Computed values

CdInAsS [R3m] was studied in LDA, where its volume of the unit cell (hexagonal axes) equals 308.0 Å³, its number of atoms in the cell equals 12 and its volume per atom equals 25.66 Å³.

V₂Mn₂C₃ [R3̄m] was studied in GGA-PBEsol, where its volume of the unit cell (hexagonal axes) equals 191.1 Å³ and its number of formula units Z equals 3.

Li₆MgZnP [P3m1] was studied in r²SCAN, where its volume of the unit cell equals 139.3 Å³, its number of atoms in the cell equals 9 and its volume per atom equals 15.48 Å³.

Within revTPSS, Pt₂B [P6₃/mmc] is found to have a volume of the unit cell of 75.00 Å³, a number of formula units Z of 2 and a volume per atom of 12.50 Å³.

Within r²SCAN, monoclinic lanthanum disulphide is found to have a volume of the unit cell (Z = 4) of 280.4 Å³.

beta-germanium disulphide [P2₁/c] was studied in revPBE+D3, where its volume of the unit cell equals 1165 Å³ and its number of atoms in the cell equals 48.

Zr₂IrNi₃ [R3̄m] was studied in r²SCAN, where its volume of the unit cell (hexagonal axes, 18 atoms) equals 261.1 Å³ and its volume per atom equals 14.50 Å³.

Within PET-MAD-S 1.6 (machine-learned potential), Al2InF9 [P-3m1] is found to have a volume of the unit cell of 162.0 Å³, a number of atoms in the cell of 12 and a volume per atom of 13.50 Å³.